triclinic tin vanadium oxide (Sn2VO3) (space group P-1) was studied in r²SCAN+U+rVV10, where its heat of formation equals -1.66 eV per atom. Within rev-vdW-DF2, triclinic Pt2S2SeTe (space group P1) (58% unlike-species pairs, P1 ordering) is found to have a heat of formation of -0.40 eV per atom. Within r²SCAN+rVV10, monoclinic mercurous sulfate (space group P2/c) is found to have a heat of formation of -1.08 eV per atom. Measurements on it find a formation enthalpy of -743.1 kJ/mol (monoclinic, 298 K). tetragonal Cd2Zn3S4Se (space group I-4m2) was studied in r²SCAN+D4, where its heat of formation equals -0.92 eV per atom. Within r²SCAN+SOC, hexagonal magnesium scandium boride (MgSc2B6) (space group P6/mmm) is found to have a heat of formation of -0.67 eV per atom. Within PET-OMat-S (machine-learned potential), rhombohedral Ta-W-Ru-In compound TaWRu4In2 (space group R-3m) (m/n superlattice, m = 1, n = 1) is found to have a heat of formation of -0.09 eV per atom. Within r²SCAN, monoclinic Ca-Zn-Ni-Ru compound Ca4Zn2NiRu3 (space group Cm) is found to have a heat of formation of -0.10 eV per atom. YLaAl4 (space group F-43m) was studied in GGA-PBEsol, where its heat of formation equals -0.51 eV per atom.